Calculated properties

compound & space group & system & method & remark & result \\
\hline
orthorhombic Ag$_2$CdSnSe$_2$S$_2$ & Fmm2 & N dopant on a Se site (N$_{Se}$), optimal growth conditions for forming the defect & r²SCAN+rVV10 with HSE06 band edges & - & formation energy (charge +1, Fermi level at VBM) 4.23 eV; formation energy (charge 0, Fermi level at VBM) 3.53 eV; formation energy (charge -1, Fermi level at VBM) 4.14 eV \\
β-CdP$_2$ & - & Cd vacancy (V$_{Cd}$), optimal growth conditions for forming the defect & r²SCAN with HSE06 band edges & further charges may be stable & formation energy (charge 0, Fermi level at VBM) 2.73 eV; formation energy (charge -1, Fermi level at VBM) 3.00 eV; formation energy (charge -2, Fermi level at VBM) 3.84 eV \\
monoclinic C$_{16}$H$_8$F$_4$N$_2$S$_2$ & P2$_1$/c & Cl dopant on a F site (Cl$_{F}$), Wyckoff position 4e at (0.17, 0.05, 0.11), chemical potentials fixed by the host's decomposition products & r²SCAN+rVV10 with HSE06 band edges & - & formation energy (charge 0, Fermi level at VBM) 0.26 eV \\
monoclinic ordered Mg$_{0.5}$Hg$_{0.5}$Se & Cm & Hg vacancy (V$_{Hg}$), 2a site at x = 0.75, y = 0, z = 0.24, growth conditions giving the lowest defect formation energy & r²SCAN+rVV10 with HSE06 band edges & - & formation energy (charge -2, Fermi level at VBM) 3.28 eV \\